PBEsol gives orthorhombic ordered Hg0.5Mg0.5S0.75Se0.25 in Pmm2 a mean electron mass of 0.12 electron masses. r2SCAN gives monoclinic NbAlBa4O8 in P21/c a mean electron mass of 1.90 electron masses. r2SCAN gives trigonal PtCdF6 in P-31c (at the lattice parameters of ZnPtF6) a mean electron mass of 1.92 electron masses. SG4 predicts that tetragonal ordered MgSi0.5Ge0.5P2 in I-4 has a mean electron mass of 0.40 electron masses. r2SCAN+rVV10 gives monoclinic Ga2Fr2As2Se in C2/m a mean electron mass of 0.29 electron masses. GLLB-SC predicts that trigonal ZnGeF6 in P-31c has a mean electron mass of 0.59 electron masses. r2SCAN+rVV10 predicts that monoclinic BaTlAsS4 in P21/m has a mean electron mass of 0.57 electron masses. TASK gives NiAs2 in C2/c (remark: doubtful) a mean electron mass of 0.65 electron masses.